Crystal, Symmetry, Functional, Remark, Magnetic moment per formula unit [μB]
KIrO4, I41/amd, DFT-r2SCAN, -, 0.00
LuNi5, P6/mmm, DFT-PBEsol, -, 1.35
Mn2Co3Ni3, Pmm2, DFT-r2SCAN, another spin order may be lower, 13.66
Ba3Ga3SbSi2O14, "P321, #150", DFT-HSE06, -, 0.00